We ran r2SCAN meta-GGA on MgRhCuGa (space group F-43m) and found that its states at the Fermi level is 0.42 per eV per atom.
When cubic Sr3Ir4In4 intermetallic (space group I-43m, no. 217) is calculated with r2SCAN meta-GGA, the states at the Fermi level is 0.62 per eV per atom.
When Cs3PaNp2S6 (space group C2/m) is calculated with r2SCAN+rVV10, the states at the Fermi level is 0.46 per eV per atom.
When tetragonal CaPd2Zn4 intermetallic (space group P42/mnm, no. 136) is calculated with r2SCAN meta-GGA, the states at the Fermi level is 0.31 per eV per atom.